SnMn<sub>3</sub>C (P-4m2) by MACE-MPA-0 (machine-learned potential) -> volume of the conventional unit cell (Z = 1) 62.11 Å³, volume per atom 12.42 Å³
CrB-type VB (Cmcm) by PBEsol -> cell volume 70.82 Å³, number of formula units Z 4
BP (Fmm2) by rVV10 -> unit-cell volume 135.9 Å³, number of atoms in the cell 8
Co<sub>2</sub>NiLiF<sub>8</sub> (Cmmm) by r2SCAN+U -> volume of the conventional unit cell (Z = 2) 261.8 Å³